First-principles data

MACE-MPA-0 (machine-learned potential) gives Zn2SnSiAsP3 (P1) a transverse elastic wave velocity in the polycrystal of 2.852 km/s and a θ_D^el of 337.9 K.

Stillinger-Weber (force field) gives Cd7SeTe7Zn (Pmm2, #25) a transverse elastic wave velocity in the polycrystal of 1.900 km/s and a θ_D^el of 198.3 K.